| Compound | Symmetry | System | Method | Remark | Result |
|---|---|---|---|---|---|
| PbPdIrO6 | P-31c | - | r2SCAN | - | energy above hull 51 meV/atom; cohesive energy 4.23 eV/atom; density 8.24 g/cm³; formation energy with spin-orbit coupling -0.753 eV/atom |
| high-barium disilicate | - | hole carriers | HSE06+SOC | The holes are so heavy that they may hop rather than move in bands, which the calculation assumes | Seebeck coefficient at 900 K (doping 1e+18 per cm³) 823 μV/K; Seebeck coefficient at 900 K (doping 1e+19 per cm³) 625 μV/K; Seebeck coefficient at 900 K (doping 1e+20 per cm³) 427 μV/K; Seebeck coefficient at 900 K (doping 1e+21 per cm³) 235 μV/K |
| Sr3Au3Zn8 | C2/m | - | r2SCAN | - | interband ε2 (3 eV) 8.5; interband ε2 (5 eV) 5.1 |
| Gd5Y3O12 | I2_12_12_1 | - | r2SCAN | without LO-TO splitting | highest zone-center phonon 575 cm⁻¹ |
| A15 Nb3Pt | - | temperature: 600 K | r2SCAN | - | frequency below which heat is carried (50%) 91 cm-1; frequency below which heat is carried (90%) 229 cm-1 |
| Y2Pt4P3 | I-4m2 | - | r2SCAN | - | reflectance (450 nm) 42 %; reflectance (550 nm) 41 %; reflectance (633 nm) 46 %; reflectance (650 nm) 47 % |
| Rb2ThCl4F2 | C2/m | - | r²SCAN+rVV10 | - | computed least direct gap 5.53 eV; computed band gap with spin-orbit coupling 5.49 eV |
| CaNi2Al9 | I4_1/amd | - | r2SCAN | - | states at the Fermi level per eV per atom of its element (Ca 3d) 0.27; states at the Fermi level per eV per atom of its element (Ni 3d) 0.30; states at the Fermi level per eV per atom of its element (Al 3p) 0.19 |
| CuZr | Pm-3m | - | PBEsol | - | density of states within about 0.2 eV of the Fermi level 1.347 states/eV per atom; mean Fermi velocity 3.072 10⁵ m/s |
| RbTlAg2Cl5 | P4/mmm | - | r²SCAN+rVV10 | - | nearest neighbours (Ag–Cl) 2.51 Å; nearest neighbours (Tl–Cl) 3.23 Å; nearest neighbours (Rb–Cl) 3.55 Å |
| LaYSe2 | R-3m | - | r²SCAN+rVV10 | - | volume 25.8 Å³ per atom |
| Sr2Ru2O7 | Fd-3m | - | r2SCAN | - | reflectance (450 nm) 29 %; reflectance (550 nm) 32 %; reflectance (633 nm) 38 %; reflectance (650 nm) 38 % |
| BaSr2ZrO5 | Immm | - | r2SCAN | - | field gradient Vzz (Ba) 13.2 ×10²¹ V/m²; field gradient's asymmetry (Ba) 0.17; quadrupole coupling size (Ba) 75.4 MHz; highest NQR line (Ba) 37.9 MHz; field gradient Vzz (Sr) -7.40 ×10²¹ V/m²; field gradient's asymmetry (Sr) 0.83 |
| HfPt9Ga2 | P4/mmm | - | r2SCAN | - | states at Fermi level with spin-orbit coupling 0.53 per eV per atom |
| cubic NdSe(100) on top of cubic SrTl(110) | - | - | r²SCAN+rVV10 | - | work of separation 0.78 J/m²; shortest distance across 3.05 Å; contact potential -0.61 eV |
| ScCuSi2 | Cmcm | - | r2SCAN | - | formation energy -0.48 eV per atom |
| BaSrLa4O8 | Pmc21 | - | r2SCAN | - | bulk modulus 78 GPa |
| MgZrIn | Amm2 | - | r2SCAN | - | elastic constant (C11) 121 GPa; elastic constant (C12) 62.3 GPa; elastic constant (C13) 35.6 GPa; elastic constant (C22) 125 GPa; elastic constant (C23) 56.4 GPa; elastic constant (C33) 149 GPa |
| HfSi3C4 | P-4m2 | - | r2SCAN | - | formation energy -0.20 eV per atom |
| Nb3Rh2Ir3 | Immm | - | r2SCAN | - | states at the Fermi level 0.74 per eV per atom |
| LaNiRhSbP | P4/nmm | - | r2SCAN | - | states at the Fermi level per eV per atom of its element (La 5d) 0.26; states at the Fermi level per eV per atom of its element (La 4f) 0.065; states at the Fermi level per eV per atom of its element (Ni 3d) 0.19; states at the Fermi level per eV per atom of its element (Rh 4d) 0.80; states at the Fermi level per eV per atom of its element (Sb 5s) 0.012; states at the Fermi level per eV per atom of its element (Sb 5p) 0.25 |
| DyMoO4Cl | C2/m | Mg_Dy | r²SCAN with HSE06 band edges | - | emission width at 300 K (electron capture at charge 0) 0.68 eV |
| Bi2CuScS5 | Cmc21 | - | r2SCAN | - | electrons per atom (filled shells, S 3p) 4.7; band centre from the valence band top (filled shells, S 3p) -3.15 eV |
| MgTiWO6 | P-31c | - | r2SCAN | - | bulk modulus 141 GPa |